Computed values

Li4SeO5 [C2/c], (100) surface, ending in Li over O and Li, from the bulk band edges
functional: DFT-HSE06
E$_{vac}$ − E$_{CBM}$: 1.91 eV

MgCdSn2As4 [I-4], (001) surface, ending in half a plane of As over CdSn, from the bulk band edges
functional: DFT-HSE06
E$_{vac}$ − E$_{CBM}$: 4.53 eV

(110)-oriented orthorhombic InGaAlP$_{3}$ surface [Cmc2$_{1}$], 3.9 Å film
functional: DFT-r2SCAN
E$_{vac}$ − E$_{CBM}$: 3.34 eV

(100)-oriented tetragonal B$_{2}$AsP surface [P$\bar{4}$m2], BAs-terminated, with BP beneath, from the bulk band edges
functional: DFT-r2SCAN
E$_{vac}$ − E$_{CBM}$: 4.06 eV

(100)-oriented tetragonal K$_{2}$PtH$_{4}$ surface [P4$_{2}$/mnm], 13.9 Å film
functional: HISS
E$_{vac}$ − E$_{CBM}$: 1.36 eV

(101)-oriented tetragonal Ag$_{2}$AlBO$_{4}$ surface [I$\bar{4}$], Ag-terminated, with O beneath, from the bulk band edges
functional: DFT-HSE06
E$_{vac}$ − E$_{CBM}$: 3.40 eV

(010)-oriented monoclinic PbZrO$_{3}$ surface [Cm], O-terminated, with O and 2 Zr beneath, from the bulk band edges
functional: DFT-r2SCAN
E$_{vac}$ − E$_{CBM}$: 2.56 eV

Si$_{2}$Te, isolated sheet
functional: MS2
E$_{vac}$ − E$_{CBM}$: 4.20 eV